With r2SCAN, we obtain for intermetallic Zr8FeGa2 in C2/m a site-averaged Fe spin moment m_s in atom-centred spheres of 0.50 μB.
With PBEsol+DMFT at 600 K with a fixed double counting, paramagnetic, we obtain for the manganese nickel platinum antimonide Mn2NiPtSb2 in R3m a paramagnetic DMFT band gap of 0.0 eV, a largest DMFT instantaneous on-site magnetic moment (z component) of 3.99 μB and a maximum persistent local moment μ_loc (one Cartesian component, paramagnetic DMFT) of 3.89 μB.